First-principles data

| crystal | symmetry | theory | remark | result |
|---|---|---|---|---|
| C18H32CuN2O8P2 | P-1 | r2SCAN+rVV10 | - | magnetic moment 1.00 μB/formula unit |
| LiAlS2 | I-42d | DFT (r2SCAN) | - | magnetic moment 0.00 μB/formula unit |
| Mn2FeZnC | P4/mmm | DFT-PBEsol | other calculations of this phase find no net moment | net magnetic moment 5.80 μB/formula unit |
| YCr6Ge5Si | Cmcm | DFT-PBE | - | magnetic moment 0.00 μB per formula unit |
| LaEuO2Se | I4mm | DFT (r2SCAN) | - | net moment 6.0 μB/formula unit |
| KMn2AsS | I4mm | DFT (r2SCAN) | - | net magnetic moment 0.00 μB per formula unit |
| Co2BiSbO6 | R-3 | TASK | another spin order may be lower | net magnetic moment 6.00 μB/formula unit |
| LiFe3C | Pm-3m | DFT-PBEsol | - | total spin moment per formula unit 5.00 μB |
| Cs2HgAsI6 | Fm-3m | r2SCAN+rVV10 | - | magnetic moment 0.00 μB/formula unit |
| TlCrCl3 | P21/c | r2SCAN+U+rVV10 | - | total magnetic moment 0.00 μB per formula unit |
| orthorhombic CrB | - | revTPSS | - | magnetic moment 0.00 μB per formula unit |
| Nb4Co7Ge6 | Im-3m | DFT-PBEsol | another spin order may be lower | total magnetic moment per formula unit 4.52 μB |
| ThRhH6 | R-3m | DFT (r2SCAN) | - | total magnetic moment 0.00 μB per formula unit |
| In3Se4 | R-3m | optB86b-vdW | - | total magnetic moment 0.00 μB/formula unit |
| Mo2SiO5 | P21/c | DFT (r2SCAN) | - | total magnetic moment 0.00 μB per formula unit |
| NaCrSiO4 | P213 | PBE+U | another spin order may be lower | total magnetic moment per formula unit 3.00 μB |
| Ag2VO(P2O7) | P21/c | r2SCAN+U | the magnetic order is undecided | total magnetic moment 0.50 μB per formula unit |
| Ga2ZrSn4O13 | P2/m | hybrid DFT (HSE06) | - | magnetic moment 0.00 μB per formula unit |
| Ni2Pt4Si3 | I4/mmm | DFT (r2SCAN) | - | total spin moment per formula unit 0.00 μB |
| RaPbF6 | R-3 | DFT (r2SCAN) | - | net magnetic moment 0.00 μB per formula unit |
| FePt | R-3m | AM05 | - | total magnetic moment per formula unit 3.14 μB |
| K2HfAs6O12 | P21/c | DFT (r2SCAN) | - | magnetic moment 0.00 μB/formula unit |
| Li5BO4 | I41md | r2SCAN+rVV10 | - | total spin moment per formula unit 0.00 μB |
| Lu2Mn3O6 | P-1 | r2SCAN+U | - | magnetic moment 0.00 μB/formula unit |